r²SCAN+rVV10 shifted to the HSE06 gap predicts that RbSrNbSe₄ (P2₁/m) has a calculated onset–gap separation (E_onset − E_gap) of 0.32 eV, a direct optical absorption onset E_onset at 10 μm⁻¹ of 2.86 eV, an absorption coefficient at 589 nm from direct transitions of 0.00 per μm and an ideal solar cell efficiency η (thickness L = 0.5 μm, direct absorption) of 7.8 %.
r²SCAN shifted to the HSE06 gap predicts that PrZn3As3 (P63/mmc) (remark: 4f levels left out) has a calculated onset–gap separation (E_onset − E_gap) of 1.18 eV, a direct optical absorption onset E_onset at 10 μm⁻¹ of 1.83 eV, an absorption coefficient at 589 nm from direct transitions of 23 per μm and an ideal solar cell efficiency η (thickness L = 0.5 μm, direct absorption) of 3.2 %.
r²SCAN shifted to the HSE06 gap gives K4CdZnGe2 (C2/m) a calculated onset–gap separation (E_onset − E_gap) of 0.41 eV, a direct optical absorption onset E_onset at 10 μm⁻¹ of 1.83 eV, an absorption coefficient at 589 nm from direct transitions of 35 per μm and an ideal solar cell efficiency η (thickness L = 0.5 μm, direct absorption) of 11.9 %.
r²SCAN shifted to the HSE06 gap gives CaAg(SO₄)₂ (P1̄) a calculated onset–gap separation (E_onset − E_gap) of 0.08 eV, a direct optical absorption onset E_onset at 10 μm⁻¹ of 2.21 eV, an absorption coefficient at 589 nm from direct transitions of 0.00 per μm and an ideal solar cell efficiency η (thickness L = 0.5 μm, direct absorption) of 11.0 %.
r²SCAN+rVV10 shifted to the HSE06 gap predicts that RbAsSe3 (P21) has a calculated onset–gap separation (E_onset − E_gap) of 0.03 eV, a direct optical absorption onset E_onset at 10 μm⁻¹ of 2.34 eV, an absorption coefficient at 589 nm from direct transitions of 3.4 per μm and an ideal solar cell efficiency η (thickness L = 0.5 μm, direct absorption) of 22.8 %.
r²SCAN+rVV10 shifted to the HSE06 gap gives Rb₃Sc₃TiS₈ (R3̄m) a calculated onset–gap separation (E_onset − E_gap) of 0.10 eV, a direct optical absorption onset E_onset at 10 μm⁻¹ of 2.74 eV, an absorption coefficient at 589 nm from direct transitions of 2.4 per μm and an ideal solar cell efficiency η (thickness L = 0.5 μm, direct absorption) of 20.5 %.
r²SCAN+rVV10 shifted to the HSE06 gap gives Sr₃SiO (Imma) a calculated onset–gap separation (E_onset − E_gap) of 0.05 eV, a direct optical absorption onset E_onset at 10 μm⁻¹ of 1.31 eV, an absorption coefficient at 589 nm from direct transitions of 23 per μm and an ideal solar cell efficiency η (thickness L = 0.5 μm, direct absorption) of 17.3 %.
r²SCAN shifted to the HSE06 gap predicts that K2PdBrF3 (Amm2) has a calculated onset–gap separation (E_onset − E_gap) of 0.74 eV, an absorption coefficient at 589 nm from direct transitions of 0.00 per μm and an ideal solar cell efficiency η (thickness L = 0.5 μm, direct absorption) of 2.3 %.
r²SCAN shifted to the HSE06 gap gives CeTh3S8 (I4/mmm) a calculated onset–gap separation (E_onset − E_gap) of 0.17 eV, a direct optical absorption onset E_onset at 10 μm⁻¹ of 2.05 eV, an absorption coefficient at 589 nm from direct transitions of 15 per μm and an ideal solar cell efficiency η (thickness L = 0.5 μm, direct absorption) of 22.3 %.
r²SCAN shifted to the HSE06 gap+SOC gives BiSbS3 (Pnma) a calculated onset–gap separation (E_onset − E_gap) of 0.12 eV, a direct optical absorption onset E_onset at 10 μm⁻¹ of 2.01 eV, an absorption coefficient at 589 nm from direct transitions of 13 per μm and an ideal solar cell efficiency η (thickness L = 0.5 μm, direct absorption) of 29.1 %.
r²SCAN shifted to the HSE06 gap predicts that Ag₄ZnF₆ (P4/mnc) has a calculated onset–gap separation (E_onset − E_gap) of 0.96 eV, a direct optical absorption onset E_onset at 10 μm⁻¹ of 4.89 eV, an absorption coefficient at 589 nm from direct transitions of 0.00 per μm and an ideal solar cell efficiency η (thickness L = 0.5 μm, direct absorption) of 1.8 %.
r²SCAN+rVV10 shifted to the HSE06 gap predicts that LiPd₂S₃ (R3̄m) has a calculated onset–gap separation (E_onset − E_gap) of 0.01 eV, a direct optical absorption onset E_onset at 10 μm⁻¹ of 1.87 eV, an absorption coefficient at 589 nm from direct transitions of 21 per μm and an ideal solar cell efficiency η (thickness L = 0.5 μm, direct absorption) of 32.4 %.
r²SCAN shifted to the HSE06 gap+SOC gives Na₂Li₂SrBi₂ (R3̄m) a calculated onset–gap separation (E_onset − E_gap) of 0.35 eV, a direct optical absorption onset E_onset at 10 μm⁻¹ of 1.77 eV, an absorption coefficient at 589 nm from direct transitions of 33 per μm and an ideal solar cell efficiency η (thickness L = 0.5 μm, direct absorption) of 5.9 %.
r²SCAN+rVV10 shifted to the HSE06 gap predicts that PtSnSe4 (C2/m) has a calculated onset–gap separation (E_onset − E_gap) of 0.62 eV, a direct optical absorption onset E_onset at 10 μm⁻¹ of 1.75 eV, an absorption coefficient at 589 nm from direct transitions of 32 per μm and an ideal solar cell efficiency η (thickness L = 0.5 μm, direct absorption) of 16.0 %.
r²SCAN+rVV10 shifted to the HSE06 gap predicts that Cs₂MoS₄ (Pnma) has a calculated onset–gap separation (E_onset − E_gap) of 0.09 eV, a direct optical absorption onset E_onset at 10 μm⁻¹ of 2.80 eV, an absorption coefficient at 589 nm from direct transitions of 0.00 per μm and an ideal solar cell efficiency η (thickness L = 0.5 μm, direct absorption) of 10.0 %.
r²SCAN shifted to the HSE06 gap predicts that YSeF (P4/nmm) has a calculated onset–gap separation (E_onset − E_gap) of 0.36 eV, a direct optical absorption onset E_onset at 10 μm⁻¹ of 3.79 eV, an absorption coefficient at 589 nm from direct transitions of 0.55 per μm and an ideal solar cell efficiency η (thickness L = 0.5 μm, direct absorption) of 16.5 %.
r²SCAN+rVV10 shifted to the HSE06 gap gives NpCCl (C2/m) a calculated onset–gap separation (E_onset − E_gap) of 0.07 eV, a direct optical absorption onset E_onset at 10 μm⁻¹ of 0.69 eV, an absorption coefficient at 589 nm from direct transitions of 46 per μm and an ideal solar cell efficiency η (thickness L = 0.5 μm, direct absorption) of 11.9 %.
r²SCAN+rVV10 shifted to the HSE06 gap predicts that Rb₄LuSbCl₁₂ (P4/mmm) has a calculated onset–gap separation (E_onset − E_gap) of 0.13 eV, a direct optical absorption onset E_onset at 10 μm⁻¹ of 2.85 eV, an absorption coefficient at 589 nm from direct transitions of 0.00 per μm and an ideal solar cell efficiency η (thickness L = 0.5 μm, direct absorption) of 11.8 %.
r²SCAN+U shifted to the HSE06 gap gives LaTi₁₁O₂₀ (P1̄) a calculated onset–gap separation (E_onset − E_gap) of 0.02 eV, a direct optical absorption onset E_onset at 10 μm⁻¹ of 1.56 eV, an absorption coefficient at 589 nm from direct transitions of 26 per μm and an ideal solar cell efficiency η (thickness L = 0.5 μm, direct absorption) of 32.5 %.
r²SCAN shifted to the HSE06 gap gives LiAg₂PSe₄ (I4̄) a calculated onset–gap separation (E_onset − E_gap) of 0.30 eV, a direct optical absorption onset E_onset at 10 μm⁻¹ of 2.58 eV, an absorption coefficient at 589 nm from direct transitions of 0.00 per μm and an ideal solar cell efficiency η (thickness L = 0.5 μm, direct absorption) of 15.8 %.
r²SCAN shifted to the HSE06 gap gives SrOsF₆ (P1̄) a calculated onset–gap separation (E_onset − E_gap) of 1.35 eV, a direct optical absorption onset E_onset at 10 μm⁻¹ of 6.56 eV, an absorption coefficient at 589 nm from direct transitions of 0.00 per μm and an ideal solar cell efficiency η (thickness L = 0.5 μm, direct absorption) of 1.5 %.
r²SCAN+rVV10 shifted to the HSE06 gap gives Cs₂HgH₂Br₆ (C2/m) a calculated onset–gap separation (E_onset − E_gap) of 0.83 eV, a direct optical absorption onset E_onset at 10 μm⁻¹ of 4.08 eV, an absorption coefficient at 589 nm from direct transitions of 0.00 per μm and an ideal solar cell efficiency η (thickness L = 0.5 μm, direct absorption) of 2.1 %.
r²SCAN shifted to the HSE06 gap predicts that Li4Sc3PuS8 (R-3m) has a calculated onset–gap separation (E_onset − E_gap) of 0.17 eV, an absorption coefficient at 589 nm from direct transitions of 6.0 per μm and an ideal solar cell efficiency η (thickness L = 0.5 μm, direct absorption) of 25.0 %.
r²SCAN shifted to the HSE06 gap gives TmLuCu₂O₂Se₂ (P4mm) (remark: 4f levels left out) a calculated onset–gap separation (E_onset − E_gap) of 0.05 eV, a direct optical absorption onset E_onset at 10 μm⁻¹ of 3.52 eV, an absorption coefficient at 589 nm from direct transitions of 0.00 per μm and an ideal solar cell efficiency η (thickness L = 0.5 μm, direct absorption) of 15.1 %.